First-principles data

ErMg₂SeS₂ (P3̄m1, trigonal)
functional: r²SCAN
ΔE_f: -1.72 eV atom⁻¹

BaZrO₃(100) [Pm3̄m] covered by ThTe(100) [Pm3̄m]
functional: r2SCAN+rVV10
d_min (film–substrate): 2.19 Å
interface dipole potential step ΔV: 1.55 eV